Computed values

crystal & symmetry & functional & remark & result \\
\hline
Sc$_6$NiPt$_3$Cu$_6$ & P$\bar{6}$, no. 174 & PET-OMat-S (machine-learned potential) & - & unit cell volume (Z = 1) 272.1 Å³; volume per atom 17.01 Å³ \\
MgAgAs-type ErPdSb & - & PBEsol & - & unit cell volume 276.3 Å³; number of formula units Z 4; volume per atom 23.02 Å³ \\
Sc2SnGeO5 & P3m1 & r2SCAN+rVV10 & - & unit cell volume (Z = 1) 120.5 Å³ \\
Cs$_2$Sb$_2$STe$_2$Se & P1, no. 1 & r2SCAN & - & unit cell volume 347.5 Å³; number of atoms in the cell 8 \\
ZrMo$_2$IrSi$_4$ & Pm, no. 6 & PBEsol & - & unit cell volume 117.3 Å³; number of formula units Z 1 \\
AgICl6 & Fm-3m & r2SCAN & - & unit cell volume (Z = 4) 1083 Å³ \\
TiFeCoAl & F-43m & r2SCAN & - & unit cell volume 191.2 Å³; number of formula units Z 4; volume per atom 11.95 Å³ \\
indium selenide iodide (InSeI) & C2/m, no. 12 & rVV10 & doubtful: it relaxed to a cell whose proportions differ from the given one's by over 8% & unit cell volume 418.4 Å³; number of atoms in the cell 12 \\
NbMo$_3$ & P4/mmm, no. 123 & LDA & - & unit cell volume (4 atoms) 62.19 Å³; volume per atom 15.55 Å³ \\
Hg$_2$SSe & Cm, no. 8 & PBEsol & - & unit cell volume (16 atoms) 434.5 Å³ \\
Ag$_4$WO$_5$ & I4/m, no. 87 & r2SCAN & - & unit cell volume (Z = 2) 276.4 Å³ \\
InSnTe & R$\bar{3}$m, no. 166 & optB86b-vdW & - & unit cell volume (hexagonal axes) 652.9 Å³; number of atoms in the cell 18; volume per atom 36.27 Å³ \\
CaMgPH & R-3m & r2SCAN & - & unit cell volume (hexagonal axes, Z = 6) 444.9 Å³ \\
CdN$_2$ & I4/mmm, no. 139 & PBEsol & doubtful & unit cell volume 344.4 Å³; number of atoms in the cell 6 \\
Mg3Ir2PtIn3 & P-62m & r2SCAN & - & unit cell volume 159.2 Å³; number of atoms in the cell 9 \\
CaAg3Si & I4mm & r2SCAN+SOC & - & unit cell volume (10 atoms) 204.9 Å³; volume per atom 20.49 Å³ \\